First-principles data

Compound	Space group	Case	Functional	Remark	Result	experiment
rhombohedral BaB2O4	R3c	-	DFT (r2SCAN)	-	C11 132 GPa; C12 68.9 GPa; C13 27.7 GPa; C33 55.7 GPa; C44 2.0 GPa; C14 -4.1 GPa	C11 = 124 GPa (β, single crystal, at 273 or 293 K), C12 = 60.3 GPa (β, single crystal, 298 K), C13 = 49.4 GPa (β, single crystal, 298 K), C33 = 53.3 GPa (β, single crystal, 298 K), C44 = 7.8 GPa (β, single crystal, 298 K)
CaBi2HfO6	R3	Ca vacancy, in the growth that favours it most	r2SCAN with HSE06 band edges	-	formation energy at the VBM for charge state -2 4.74 eV	-
monoclinic Sc5TiAs6	C2/m	-	DFT (r2SCAN)	-	bare conduction-electron plasma energy Ep 3.19 eV; lowest of the three principal unscreened plasma energies 3.06 eV; lowest plasmon energy ħω_pl 17.66 eV; solar absorptivity of the opaque material 57 %; luminous transmittance of a 10 nm thick film 29 %; bandwidth of hyperbolic dispersion 0.00 eV	-
γ-CsPbI3	-	+0.5% biaxial strain in the (001) plane	hybrid DFT (HSE06)	-	lowest optical-branch frequency at the BZ center (negative for an imaginary mode) 14.69 1/cm	-
SrPbS2	P4/mmm	-	r2SCAN+rVV10	-	density of states effective mass for electrons 0.38 m_0; effective density of states in the conduction band at 300 K 5.9e+18 cm⁻³; energy of the next conduction band above the lowest one 0.37 eV; hole effective mass mh* 0.18 m_0; hole density-of-states effective mass 0.27 m_0; effective density of states for holes at T = 300 K 3.6e+18 cm⁻³	-
film of Pnma BaCu2S2(100) on P4mm PbTiO3(100)	-	-	r2SCAN+rVV10 with HSE06 band edges	-	VBO (BaCu2S2 relative to PbTiO3) 2.25 eV; CBO (BaCu2S2 relative to PbTiO3) 1.42 eV	-
nitratine (NaNO3)	-	-	DFT (r2SCAN)	-	modulus of rigidity 16 GPa; Young's modulus of elasticity 41 GPa	shear modulus = 12 GPa (nitratine, single crystal, 298 K, isotropic average)
monoclinic MgMnMo2O8	P2	1 + 1 superlattice	DFT (r2SCAN)	doubtful	calculated bandgap 0.88 eV	-
monoclinic PbBOF3	P21/c	-	r2SCAN shifted to the HSE06 gap + spin-orbit coupling	-	photon energy hν at the 1 per micron onset of direct absorption 6.12 eV; calculated absorption onset relative to the band gap 0.28 eV; photon energy hν at the 10 per micron onset of direct absorption 6.23 eV; absorption coefficient at 589 nm from direct transitions 0.00 per μm; η_max of an ideal 0.5 μm thick solar cell (direct transitions only) 0.0 %	-
tetragonal LaCo2Ga2B	P4/mmm	-	r2SCAN + spin-orbit coupling	-	spin-only magnetisation 0.23 T	-
triclinic Pd13B2	P-1	(103) slab	RPBE	-	adsorption energy of intact H2O (RPBE) -0.24 eV	-
cubic double perovskite Sr2CrNbO6	-	-	DFT (r2SCAN)	-	saturation magnetisation μ_0M_s 0.00 T	-